Computed values

non-crystalline Hf11.1Y10.4Zr9.3Al5O64.1
functional: r2SCAN+rVV10
remark: a learned potential made the glass
harmonic phonon specific heat at 500 K: 0.453 J/g·K
harmonic phonon specific heat at 600 K: 0.468 J/g·K